Calculated properties

intermetallic TiIrCo4 in F-43m, No. 216 by PBEsol+DMFT => Sommerfeld coefficient γ 95.22 mJ/(mol K²)